Simulation summary

GGA-PBE gives rhombohedral TiVC₂ (R3̄m) a unit cell volume (hexagonal axes, Z = 3) of 114.4 Å³ and a volume per atom of 9.534 Å³.

BEEF-vdW gives Lu2TaNbSe8 (C2) a unit cell volume of 599.7 Å³ and a number of formula units Z of 2.